A15 Mo3Ge, C_{i}[0], 32-atom cell, Ge-rich | GGA-PBEsol | formation energy E_f 4.09 eV
Ga4O3(BO3)2 in C2/m, monoclinic | r²SCAN | minimum B–O interatomic distance 1.38 angstrom | minimum Ga–O interatomic distance 1.77 angstrom
Ba2Ca(PO4)2 in C2/m, electrons | HSE06 + SOC | Seebeck coefficient at 900 K and a carrier concentration of 1e+18 cm⁻³ -588 μV/K | Seebeck coefficient at 900 K and a carrier concentration of 1e+19 cm⁻³ -390 μV/K | Seebeck coefficient at 900 K and a carrier concentration of 1e+20 cm⁻³ -202 μV/K | Seebeck coefficient at 900 K and a carrier concentration of 1e+21 cm⁻³ -66 μV/K
3R-NbS2 | GFN1-xTB (tight binding) (remark: doubtful: it relaxed to a cell whose proportions differ from the given one's by over 8%) | atomic volume 15.9 Å3/atom
Mo2CrIr5 in Amm2, orthorhombic | r²SCAN | DOS at the Fermi level 0.63 per eV per atom
BaRhPd2Ga4 in R-3m, rhombohedral | r²SCAN | Drude plasma energy ħΩ_p 4.64 eV | root-mean-square Fermi velocity 6.02 ×10⁵ m/s | ρλ 15.1 ×10⁻¹⁶ Ω m² | plasma frequency along the direction where it is lowest 2.40 eV | Drude plasma energy (maximum over directions) 5.42 eV | ρλ along the most favorable axis 11.5 ×10⁻¹⁶ Ω m²
Na3TbHo2S6 in C2/m, monoclinic | r²SCAN | electron band mass 0.54 m₀
Cd3SiO5 in P4/nmm, tetragonal, Li_{Cd}, site 4d at 0 0 0, in the growth that favours it most | r2SCAN with HSE06 band edges (remark: further charges may be stable) | formation energy (charge +1, Fermi level at VBM) 2.24 eV | formation energy (charge 0, Fermi level at VBM) 1.80 eV | formation energy (charge -1, Fermi level at VBM) 2.77 eV
CdZnS2 in Pna21, orthorhombic, p-type carriers | r2SCAN + SOC | Seebeck coefficient at 300 K and a carrier concentration of 1e+18 cm⁻³ 568 μV/K | Seebeck coefficient at 300 K and a carrier concentration of 1e+19 cm⁻³ 372 μV/K | Seebeck coefficient at 300 K and a carrier concentration of 1e+20 cm⁻³ 192 μV/K | Seebeck coefficient at 300 K and a carrier concentration of 1e+21 cm⁻³ 69 μV/K
Ta6Nb5Rh in Immm, orthorhombic | r²SCAN | stiffness matrix element C44 52.9 GPa | stiffness matrix element C55 65.9 GPa | stiffness matrix element C66 51.5 GPa
BaInVF6 in P3m1, trigonal, spins up-up-down | HSE | net magnetization 0.07 μB per atom
Ca4Au3Sb in I4/mmm, tetragonal | r²SCAN | shear modulus 25.7 GPa | elastic modulus (E) 66.2 GPa | Poisson ratio 0.29 | ρ 7.31 g cm⁻³ | bulk modulus 52.2 GPa | universal anisotropy 0.04